| compound | symmetry | theory | result |
|---|---|---|---|
| TiNbAl6 | P4/mmm | DFT-r2SCAN | volume of the conventional unit cell (8 atoms) 125.7 Å³ |
| GeIn$_{2}$O$_{2}$ | I4/mmm, No. 139 | MACE-MPA-0 (machine-learned potential) | volume of the conventional unit cell (Z = 2) 167.5 Å³ |
| Cu$_{6}$GeZn$_{2}$ | P$\bar{1}$, No. 2 | DFT-r2SCAN | volume of the conventional unit cell (9 atoms) 110.9 Å³ |
| Al$_{4}$AuCuZr$_{6}$ | I4/mmm, No. 139 | HSEsol | volume of the conventional unit cell (24 atoms) 442.1 Å³; volume per atom 18.42 Å³ |
| AlGa$_{3}$P$_{4}$ | P$\bar{4}$m2, No. 115 | DFT-r2SCAN | volume of the conventional unit cell 162.7 Å³; number of formula units Z 1 |
| ordered SrZr$_{0.5}$Ti$_{0.5}$O$_{3}$ | Fm$\bar{3}$m, No. 225 | PET-MAD-S 1.6+D3(BJ) (machine-learned potential) | volume of the conventional unit cell 516.1 Å³; number of atoms in the cell 40 |
| BeKS$_{3}$Sc | Cmcm, No. 63 | DFT-r2SCAN | volume of the conventional unit cell 511.9 Å³; number of atoms in the cell 24 |
| Au$_{3}$InPd$_{6}$ | P2$_{1}$/m, No. 11 | DFT-r2SCAN | volume of the conventional unit cell (Z = 2) 322.8 Å³ |
| vanadium pentasulfide | Pmmn, No. 59 | DFT-PBE | volume of the conventional unit cell 398.9 Å³; number of formula units Z 2; volume per atom 28.50 Å³ |
| antiperovskite Ca3SnO | Pm-3m | DFT-r2SCAN | volume of the conventional unit cell 111.8 Å³; number of formula units Z 1; volume per atom 22.35 Å³ |
| Cd$_{3}$HgS$_{2}$Te$_{2}$ | P3m1, No. 156 | DFT (LDA) | volume of the conventional unit cell 231.1 Å³; number of formula units Z 1 |
| iron disilicide | Fmmm, No. 69 | DFT-PBEsol | volume of the conventional unit cell (Z = 8) 288.5 Å³ |